Simulation summary

r²SCAN+rVV10 predicts that rhombohedral Ca2TeS (R-3m, rhombohedral) has an average net Bader charge per Ca atom of 1.49 e, an average net Bader charge per Te atom of -1.44 e and an average net Bader charge per S atom of -1.55 e.

DFT (r2SCAN) gives La2AgAuSn2 (P3m1) an average net Bader charge per La atom of 1.54 e, an average net Bader charge per Ag atom of -0.67 e, an average net Bader charge per Au atom of -1.19 e and an average net Bader charge per Sn atom of -0.60 e.

DFT (r2SCAN) gives tetragonal intermetallic HfAgGa2 (P4/mmm, tetragonal) an average net Bader charge per Hf atom of 1.42 e, an average net Bader charge per Ag atom of -0.62 e and an average net Bader charge per Ga atom of -0.40 e.

r²SCAN+rVV10 predicts that orthorhombic C3HO6Tb (Pnma, orthorhombic) has an average net Bader charge per Tb atom of 2.32 e, an average net Bader charge per H atom of 0.15 e, an average net Bader charge per C atom of 1.73 e and an average net Bader charge per O atom of -1.28 e.

DFT (r2SCAN) gives hexagonal intermetallic MgCuGa (P-62m, hexagonal) an average net Bader charge per Mg atom of 1.59 e, an average net Bader charge per Cu atom of -0.98 e and an average net Bader charge per Ga atom of -0.61 e.

r²SCAN+rVV10 gives monoclinic cesium calcium protactinium telluride (Cs3Ca2PaTe6) (C2/m, monoclinic) an average net Bader charge per Cs atom of 0.76 e, an average net Bader charge per Ca atom of 1.48 e, an average net Bader charge per Pa atom of 1.97 e and an average net Bader charge per Te atom of -1.20 e.

DFT (r2SCAN) gives Ta3MnFe8 (R3m) an average net Bader charge per Ta atom of 0.90 e, an average net Bader charge per Mn atom of 0.39 e and an average net Bader charge per Fe atom of -0.39 e.

DFT (r2SCAN) gives tetragonal intermetallic CoIrAl2 (P4/mmm, tetragonal) an average net Bader charge per Co atom of -1.79 e, an average net Bader charge per Ir atom of -2.47 e and an average net Bader charge per Al atom of 2.13 e.